First-principles data

Crystal; Symmetry; System; Method; Surface ionization potential [eV]; lab value
monoclinic Ga2InBAs4(010) surface; Cm, #8; 9.8 Å film; HSE03; 5.19; -
Ba2SrMoO6; C2/m; (11-1) surface, ending in O over 2 Ba, from the bulk band edges; HSE06; 4.95; -
orthorhombic TiCaO3(001) surface; -; terminated by 2 O over O, from the bulk band edges; r²SCAN; 6.52; -
orthorhombic barium aluminum selenide (BaAl2Se4); Cccm, #66; (010)-oriented surface, terminated by a half layer of Ba over Se, from the bulk band edges; r2SCAN+rVV10; 4.37; -
triclinic strontium vanadium fluoride (SrVF6); P-1, #2; (10-1)-oriented surface, terminated by F over F and F, from the bulk band edges; r2SCAN+U; 7.29; -
monoclinic magnesium beryllium sulfide (MgBe2S3); Cc, #9; (010)-oriented surface, terminated by MgBeS over S, from the bulk band edges; r²SCAN; 6.29; -
NaCaIrH6; F-43m; (110) surface, ending in 2 H over NaCaIrH2, from the bulk band edges; r²SCAN; 6.34; -
Sr3Ti2O5F4; I4/mmm; (101) surface, ending in F over Sr, from the bulk band edges; HSE06; 6.03; -
SnS; P212121; (010) surface, 14.8 Å film; HSE06; 5.31; SnS (Pnma): surface ionisation energy 4.71 eV (single crystal, 300 K, XPS)
orthorhombic magnesium cadmium telluride (MgCdTe2); Pmc2_1, #26; (100)-oriented surface, terminated by MgTe over CdTe, from the bulk band edges; r2SCAN+rVV10; 5.77; -
Ba3Ga3N5; C2/c; (100) surface, ending in Ba over Ba and 2 N, from the bulk band edges; HSE06; 2.45; -
hexagonal barium indium aluminum oxide (Ba2InAlO5); P6_3/mmc, #194; (0001)-oriented surface, terminated by Al over 3 O, from the bulk band edges; HSE06; 5.33; -
post-perovskite MgGeO3(021) surface; Cmcm, #63; terminated by a half layer of Ge over O, from the bulk band edges; r²SCAN; 7.41; -
β-RbMnCl3·2H2O(001) surface; -; terminated by H over Cl, from the bulk band edges; r2SCAN+U; 5.62; -
monoclinic Y2GeO5(100) surface; C2/c, #15; -; r²SCAN; 6.14; -
tetragonal barium palladium fluoride (BaPdF4); I4/mcm, #140; (100)-oriented surface, terminated by 2 F over BaPd, from the bulk band edges; HSE06; 7.26; -
rhombohedral Al5PSb4(11-20) surface; R3m, #160; 8.5 Å film; HISS; 5.66; -
monoclinic lithium manganese iron oxide (LiMn2FeO6); C2/m, #12; (001)-oriented surface; r2SCAN+U; 5.83; -
rhombohedral barium yttrium scandium sulfide (Ba3YScS6); R-3c, #167; (01-12)-oriented surface, terminated by a half layer of BaY over S, from the bulk band edges; r2SCAN+rVV10; 3.74; -
triclinic C2H12F6N2O6P2U2(011) surface; P-1, #2; terminated by HF over H and O, from the bulk band edges; r2SCAN+rVV10; 4.62; -
tetragonal mercury phosphide (HgP2); P4_32_12, #96; (001)-oriented surface, 4.9 Å film; r²SCAN; 4.93; -
cubic magnesium zinc oxide (Mg3ZnO4); P-43m, #215; (210)-oriented surface, terminated by a half layer of Mg over a half layer of O, Mg (out of MgZn) and 2 O, from the bulk band edges; HSE06; 6.54; -
monoclinic La2OC2N4(110) surface; C2/c, #15; terminated by N over C, from the bulk band edges; HSE06; 6.45; -
monoclinic copper scandium oxide (Cu2ScO4); C2/c, #15; (11-1)-oriented surface, terminated by O over O and 3 Cu, from the bulk band edges; HSE06; 8.33; -